KLiTe in P63/mmc; DFT-PBE; volume of the conventional unit cell 190.9 Å³; number of atoms in the cell 6
Zr-Ni-Zn compound ZrNiZn4 in Pmma; DFT-r2SCAN; unit cell volume (12 atoms) 177.8 Å³; volume per atom 14.82 Å³
gadolinium thallium telluride (GdTlTe2) in R-3m; DFT-PBEsol; unit cell volume (hexagonal axes, Z = 3) 401.2 Å³
Ca-Au-Zn compound Ca3Au2Zn9 in Immm; DFT-r2SCAN; volume of the unit cell 513.8 Å³; number of atoms in the cell 28
InAlPAs in Pmm2; DFT-PBEsol; unit cell volume 95.95 Å³; number of formula units Z 1
potassium sodium magnesium antimonide (KNa3Mg4Sb4) in I4mm; PET-OMAD-S (machine-learned potential); unit-cell volume 674.1 Å³; number of formula units Z 2
Ga2Al3As2Sb3 in R3m; DFT-r2SCAN; conventional cell volume (hexagonal axes) 799.6 Å³; number of formula units Z 3
In2NSb in P-4m2; DFT-PBEsol; cell volume (Z = 1) 94.52 Å³